BiO<sub>6</sub>Ru<sub>2</sub> (space group P-31m) by a learned potential, on slabs that it relaxed and DFT didn't → mean surface energy of the equilibrium shape, from slabs that a learned potential relaxed and DFT didn't 0.84 J/m², share of the equilibrium shape on its main form of face, from slabs that a learned potential relaxed and DFT didn't 81 %, flatness of the equilibrium shape, from slabs that a learned potential relaxed and DFT didn't 1.54, elongation of the equilibrium shape, from slabs that a learned potential relaxed and DFT didn't 1, sphericity of the equilibrium shape, from slabs that a learned potential relaxed and DFT didn't 0.88